Computed values

DFT (r2SCAN) run on hexagonal CoCu (space group P-6m2) finished: total magnetic moment per formula unit = 1.82 Bohr magnetons